{"compound": "Ta2WMo2O14", "space_group": "R-3m", "method": "r2SCAN+rVV10", "total spin moment per formula unit [μB]": 0.00}
{"compound": "Mn16NiRh15Si16", "space_group": "Cm", "method": "r²SCAN", "total magnetic moment [μB/formula unit]": 61.13}